Computed values

CaKAsO4 (space group #63); r²SCAN; volume of the conventional unit cell: 419.4 Å³; number of formula units Z: 4
Mn3As4O6F6 (space group #217); PBE+U; unit cell volume: 598.1 Å³; number of atoms in the cell: 38; volume per atom: 15.74 Å³
Mo3V3Si2 (space group #155); PET-MAD-S 1.6 (machine-learned potential); cell volume V (hexagonal axes): 326.0 Å³; number of formula units Z: 3; volume per atom: 13.58 Å³
PtAg3 (space group #221); LAK; unit-cell volume (4 atoms): 73.07 Å³